r²SCAN run on BeHf electrode on HfO2 (remark: a learned potential made the glass) finished: vacuum work function of the separated metal slab = 3.73 eV, work per unit area to separate the interface without relaxation = 3.83 J/m2
r²SCAN run on Zn3Lu on amorphous HfO2 (remark: a learned potential made the glass) finished: vacuum work function of the separated metal slab = 3.246 eV, work per unit area to separate the interface without relaxation = 2.373 J/m2